Simulation summary

DFT-PBE run on Fe3Co (space group P4/mmm) finished: cell volume V (4 atoms) = 46.16 Å³
CHGNet 0.3.0 (machine-learned potential) run on hexagonal ErSi2 finished: volume of the conventional unit cell = 56.31 Å³, number of formula units Z = 1
r2SCAN+D4 run on InGaP2 (space group Cm) finished: unit cell volume = 362.7 Å³, number of atoms in the cell = 16
DFT-r2SCAN run on Ca3In2Al intermetallic (space group Cmmm, no. 65) finished: unit cell volume = 329.0 Å³, number of formula units Z = 2
DFT-r2SCAN run on CaPd2Zn2 intermetallic (space group I4/mmm, no. 139) finished: conventional cell volume = 186.9 Å³, number of formula units Z = 2, volume per atom = 18.69 Å³
SevenNet-l3i5 (machine-learned potential) run on PrBi2O4I (space group P4/mmm, no. 123) finished: unit-cell volume (8 atoms) = 159.1 Å³
DFT-PBEsol run on TaTi (space group P4/nmm) finished: cell volume V (4 atoms) = 68.43 Å³, volume per atom = 17.11 Å³
DFT-r2SCAN run on B3AlAsSb3 (space group R3m, no. 160) finished: volume of the conventional unit cell (hexagonal axes) = 466.8 Å³, number of atoms in the cell = 24, volume per atom = 19.45 Å³
r2SCAN+U run on thallium chromium oxide (TlCr2O4) (space group Fd-3m, no. 227) finished: unit cell volume = 687.1 Å³, number of atoms in the cell = 56
r2SCAN+D4 run on SiH (space group Pnma, no. 62) finished: unit cell volume = 229.6 Å³, number of atoms in the cell = 16
DFT-PBEsol run on BN (space group F-43m, no. 216) finished: volume of the conventional unit cell = 46.95 Å³, number of atoms in the cell = 8
DFT-PBEsol run on alamosite (PbSiO3) finished: cell volume V = 892.8 Å³, number of atoms in the cell = 60, volume per atom = 14.88 Å³
r2SCAN+rVV10 run on UBr2Cl (space group P2_1/m, no. 11) finished: cell volume V = 228.2 Å³, number of formula units Z = 2, volume per atom = 28.52 Å³
MACE-MPA-0 (machine-learned potential) run on Be2HfCo intermetallic (space group Fm-3m, no. 225) finished: cell volume V (16 atoms) = 192.2 Å³
r2SCAN+rVV10 run on fluorite CaF2 finished: conventional cell volume (12 atoms) = 159.0 Å³
DFT-PBEsol run on NaAgClI (space group P4/mmm, no. 123) finished: unit cell volume (4 atoms) = 102.8 Å³
DFT-r2SCAN run on sodium zirconium vanadium oxide (NaZrVO5) (space group C2/c, no. 15) finished: unit-cell volume (32 atoms) = 446.4 Å³, volume per atom = 13.95 Å³
r2SCAN+D4 run on Au3Br2 (space group Cmcm) finished: cell volume V (40 atoms) = 1055 Å³, volume per atom = 26.37 Å³
DFT-r2SCAN run on NbIrAgAl (space group P42/mmc) finished: cell volume V (8 atoms) = 127.4 Å³
r2SCAN+rVV10 run on KInClF3 (space group Cmcm, no. 63) finished: unit cell volume (Z = 4) = 507.6 Å³
r2SCAN+SOC run on tantalum niobium carbide (TaNb2C2) (space group P4/mbm, no. 127) finished: unit-cell volume = 121.2 Å³, number of formula units Z = 2
DFT-r2SCAN run on RbHf2Zr2TiN6 (space group P-3m1, no. 164) finished: cell volume V = 153.5 Å³, number of atoms in the cell = 12
DFT-r2SCAN run on Tl3LaO6 (space group P21/m) finished: cell volume V (Z = 2) = 287.6 Å³
DFT-r2SCAN run on YPd5Al2 intermetallic (space group I4/mmm, no. 139) finished: unit cell volume = 251.4 Å³, number of formula units Z = 2